{"formula": "orthorhombic Ca5ScMg6", "sg": "Immm", "xc": "DFT (r2SCAN)", "distance to the convex hull [meV atom⁻¹]": 45, "E_coh [eV/atom]": 2.11, "D(E_F) [per eV per atom]": 0.77, "Sommerfeld constant without mass enhancement [mJ/(mol K²)]": 21.7, "ρ [g cm⁻³]": 1.82}
{"formula": "La5Rh2Bi", "sg": "I4/mcm", "xc": "DFT (r2SCAN)", "distance to the convex hull [meV atom⁻¹]": 40, "E_coh [eV/atom]": 4.87, "D(E_F) [per eV per atom]": 0.74, "Sommerfeld constant without mass enhancement [mJ/(mol K²)]": 14.00, "ρ [g cm⁻³]": 7.77, "formation energy per atom including spin-orbit coupling [eV/atom]": -0.757}
{"formula": "La2Pd4Ga3Bi", "sg": "P-4m2", "xc": "DFT (r2SCAN)", "distance to the convex hull [meV atom⁻¹]": 111, "E_coh [eV/atom]": 4.31, "D(E_F) [per eV per atom]": 0.56, "Sommerfeld constant without mass enhancement [mJ/(mol K²)]": 13.2, "ρ [g cm⁻³]": 8.90, "formation energy per atom including spin-orbit coupling [eV/atom]": -0.794}
{"formula": "orthorhombic Sc2Te", "sg": "Pnma", "xc": "DFT (r2SCAN)", "distance to the convex hull [meV atom⁻¹]": 0.0, "E_coh [eV/atom]": 4.37, "D(E_F) [per eV per atom]": 0.80, "Sommerfeld constant without mass enhancement [mJ/(mol K²)]": 5.67, "ρ [g cm⁻³]": 5.08, "formation energy per atom including spin-orbit coupling [eV/atom]": -0.917}